Simulation summary

[r2SCAN+rVV10] BaMnTe2 (space group P4/nmm): volume of the unit cell = 270.6 Å³, number of atoms in the cell = 8
[rev-vdW-DF2] HfSn2SSe5 (space group P3m1): volume of the unit cell (9 atoms) = 229.1 Å³